Computed values

CaYPd5As2 (space group P4/mmm) by DFT (r2SCAN) -> Vzz(As) 14.9 ×10²¹ V/m², asymmetry parameter of the electric field gradient at As 0.00, magnitude of CQ(As) 112 MHz, highest-frequency As NQR line 55.9 MHz
AgLaO3 (space group Ama2, No. 40), on the lattice of LaCuO3 by hybrid DFT (HSE06) -> lowest q = 0 optical phonon frequency ν_opt (minus sign if imaginary) 108.8 cm^-1
hexagonal Al2CaO4 by DFT (r2SCAN) -> electron polaron coupling constant α 2.70, e⁻ polaron binding energy 163 meV, polaron-renormalized electron effective mass 0.77 m₀, αh 7.38, effective LO phonon energy ħω_LO 58 meV
Mn (space group R3c) by DFT (r2SCAN) (remark: metallic, and in good metals electrons carry most of the heat) -> B/G ratio 1.30, compressional wave velocity 4.59 km/s, transverse wave speed cT 2.82 km/s, Debye sound velocity vD 3.12 km/s, Debye temperature (ΘD) 382 K, κL,min 0.97 W/m-K [experiment: Mn (A12, I-43m): longitudinal speed of sound 5560 m/s, transverse speed of sound 3.28 km/s; Mn (I-43m): Debye temperature 420 K]
BaGa2Sn2 (space group I4/mmm, No. 139) by DFT (r2SCAN) -> volume-normalised absorption cross-section of a small spherical particle in water over 400–700 nm 11 μm²/μm³, volume-normalised absorption cross-section of a small spherical particle in water over 700–1350 nm 4.7 μm²/μm³
AsLuSe (space group Pnma, No. 62) by DFT (r2SCAN) -> N_5d(EF) of Lu in states/(eV·Lu atom) 0.004, N_4f(EF) of Lu in states/(eV·Lu atom) 0.00, N_4s(EF) of As in states/(eV·As atom) 0.003, N_4p(EF) of As in states/(eV·As atom) 0.023, N_4p(EF) of Se in states/(eV·Se atom) 0.002
F-43m AlAs(110) on P63cm YInO3(11-20) by r²SCAN+rVV10 -> work of separation 1.37 J/m2, shortest distance across the interface 1.76 angstrom, interfacial dipole energy 1.14 eV
Nb13Ru3 (space group Amm2, No. 38) by DFT (r2SCAN) -> E_f -0.2 eV atom⁻¹
GaO4V (space group I-4, No. 82) by DFT (r2SCAN) (remark: signs depend on the cell's orientation) -> electro-optic tensor element r13 -1.42 pm/V, electro-optic tensor element r41 -1.39 pm/V, electro-optic tensor element r63 -1.10 pm/V, electro-optic tensor element r51 -0.54 pm/V
PdRh3Y4 (space group P4/mmm, No. 123) by DFT (r2SCAN) -> bulk modulus B0 111 GPa
AgCIrLa2 (space group P4/mmm, No. 123) by DFT (r2SCAN) -> bulk modulus B0 102 GPa
C2Te (space group R-3m) by r²SCAN+rVV10 -> E_f 0.0 eV atom⁻¹
CdGaNO (space group Pca21, No. 29), at 300 K by DFT (r2SCAN) -> cubic-to-harmonic force ratio in percent at classical thermal displacements 18, percentage contribution of four-phonon processes to the scattering of heat-carrying phonons 8, wave-like tunneling share of κL in percent 1
Al2CoCrRh2Ti2 (space group P-4m2, No. 115) by r²SCAN + SOC -> μ_orb of Co (spins ∥ c) 0.037 Bohr magnetons, local orbital moment on Co for spin quantisation along the a axis 0.037 Bohr magnetons
LiLuZn (space group P-62m) by hybrid DFT (HSE06) -> calculated Eg 0.0 eV
seligmannite AsCuPbS3 by rVV10 -> calculated min. direct gap 0.69 eV [experiment: band gap 1.33 eV (295 K)]
Rh5Ta4 (space group I4/mmm, No. 139) by DFT (r2SCAN) -> CIE L* 80, CIELAB a* 0.00, colour coordinate b* 0.00, C*ab 1
Ni2O6SrTe (space group R3, No. 146), at 600 K by r²SCAN+U -> cubic-to-harmonic force ratio in percent at classical thermal displacements 21, percentage contribution of four-phonon processes to the scattering of heat-carrying phonons 11, wave-like tunneling share of κL in percent 17
HfZn8 (space group I4/mmm, No. 139) by DFT (r2SCAN) -> interband part of Im ε(ω) at a photon energy of 3 eV 19, interband part of Im ε(ω) at a photon energy of 5 eV 6.1
F-43m GaSb(110) with an Im-3m K(110) overlayer by r²SCAN+rVV10 with HSE06 band edges (remark: this method failed a lab check: a barrier's change between two metals on one substrate) -> Schottky barrier height for electrons 0.34 eV, Schottky barrier height for holes 0.27 eV
Cu2In2S5Zn (space group Cm, No. 8), In on the Zn site by hybrid DFT (HSE06) -> transition level ε(+/0) measured from the VBM 1.14 eV, transition level ε(+/0) measured down from the CBM 0.02 eV
AgCuLa2 (space group P4/mmm, No. 123) by DFT (r2SCAN) -> shear modulus 16.7 GPa, modulus of elasticity 45.3 GPa, lateral contraction ratio ν 0.36, density 7.20 g/cm³, bulk modulus 51.9 GPa, universal elastic anisotropy (AU) 0.45
In2SrZn (space group Cmcm, No. 63) by DFT (r2SCAN) -> (ρλ)_max (worst transport axis) 22.1 ×10⁻¹⁶ Ω m²
GaO5SrTa (space group C2/c, No. 15), Si replacing Ga by DD-RSH-CAM (remark: further charges may be stable) -> transition level ε(+/0) measured from the VBM 6.12 eV, transition level ε(+/0) measured down from the CBM 0.69 eV
P2Se6Si (space group R3, No. 146) by r²SCAN+rVV10 -> bulk modulus B0 25 GPa
GeSeTe, two-dimensional crystal, +1% biaxial strain in its plane by WC -> calculated Eg 0.0 eV
Sb2Te3/SbI3 van der Waals heterostructure by r²SCAN+rVV10 -> binding energy Eb 11.50 meV Å⁻², interlayer distance 3.676 angstrom, interface dipole potential step 0.004 eV
AlGaRu2 (space group P4/mmm, No. 123), 99Ru Mössbauer parameters by DFT (r2SCAN) -> chemical isomer shift of Ru relative to ruthenium metal -0.48 mm/s, nuclear quadrupole coupling constant of ruthenium -0.13 mm/s, Vzz(Ru) -1.66 ×10²¹ V/m², asymmetry parameter of the electric field gradient at Ru 0.72
P2Ti5 (space group C2/c, No. 15) by DFT (r2SCAN) -> NN Ti–P separation 2.45 angstrom
As2Ca2Hg (space group Cmc21, No. 36) by r²SCAN+rVV10 -> B/G ratio 1.71, compressional wave velocity 3.85 km/s, transverse wave speed cT 2.21 km/s, Debye sound velocity vD 2.46 km/s, Debye temperature (ΘD) 250 K, κL,min 0.54 W/m-K
CsHfMo6N36Si18Ta2 (space group P-6m2, No. 187) by a learned potential, on a structure that the potential relaxed and DFT didn't -> MLIP-relaxed volume (no DFT relaxation) 13.20 A^3/atom, MLIP formation energy (MLIP-relaxed structure, no DFT relaxation) -1.056 eV atom⁻¹, MLIP energy above competing phases (MLIP-relaxed structure, no DFT relaxation) 41 meV per atom
MoF6 (space group Pnma) by r²SCAN+rVV10 -> Vzz(Mo) 0.35 ×10²¹ V/m², asymmetry parameter of the electric field gradient at Mo 0.19, magnitude of CQ(Mo) 0.184 MHz, highest-frequency Mo NQR line 0.055 MHz